1. Cd2HgTe3 (I4/mmm): v2-sregTM DOS near E$_F$ (about ±0.2 eV) 0.460 states/eV per atom
2. rock-salt ZrN (Fm-3m), -1.2% uniaxial strain along [001]: LDA DOS near E$_F$ (about ±0.2 eV) 0.311 states/eV per atom, Fermi-surface average of v$_F$ 10.67 10⁵ m/s, ΔE vs. the undeformed cell 3.283 meV atom⁻¹, σ (uniaxial, tension positive) -7.706 GPa